DFT results

We ran PBEsol+DMFT on YRh2Sn (space group I4/mmm) and found that its γel is 3.864 mJ/(mol K²).

When monoclinic Cu2VTeS3 (space group No. 8) is calculated with PBEsol+DMFT, the γel is 11.655 mJ/(mol K²).